DFT results

With r2SCAN+rVV10, we obtain for rhombohedral Sb3Se4 [R-3m, #166] a volume of the conventional unit cell (hexagonal axes) of 568.1 Å³, a number of atoms in the cell of 21 and a volume per atom of 27.05 Å³. Calculations on tetragonal NiRu [P4/mmm, #123] with r2SCAN yield a unit-cell volume of 24.10 Å³ and a number of formula units Z of 1.